Calculations on Sr2GdMoO6 in P2_1/c with r²SCAN+U yield a cell volume V of 283.6 Å³ and a number of formula units Z of 2.

Calculations on gray tin (Sn) with DFT (PBE) yield a unit-cell volume of 293.4 Å³ and a number of atoms in the cell of 8.

With DFT-LDA, we obtain for Sr3SnSe in Pm-3m a unit cell volume of 181.8 Å³, a number of atoms in the cell of 5 and a volume per atom of 36.35 Å³.

With r2SCAN meta-GGA, we obtain for HfNiP in P6_3/mmc a volume of the unit cell (12 atoms) of 172.1 Å³.

Calculations on K2PaU3O12 in R-3m with r2SCAN meta-GGA yield a volume of the conventional unit cell (hexagonal axes, 54 atoms) of 1069 Å³.

With r2SCAN meta-GGA, we obtain for CdPo in F-43m a unit cell volume of 307.8 Å³ and a number of atoms in the cell of 8.

Calculations on CsTbCdSe3 in Cmcm with vdW-DF-cx yield a cell volume (24 atoms) of 735.6 Å³.

Calculations on Ta4Cr3Mn5 in P-6m2 with DFT (PBE) yield a unit-cell volume of 161.6 Å³ and a number of atoms in the cell of 12.